{"formula": "orthorhombic magnesium selenate", "sg": "Pnma, #62", "case": "Li incorporated on the Mg sublattice (LiMg)", "xc": "DD-RSH-CAM", "remark": "further charges may be stable", "donor ionization energy (0/1+) [eV]": 6.46, "acceptor ionization energy (1-/0) [eV]": 2.92, "E_CBM - E(1-/0) [eV]": 5.52}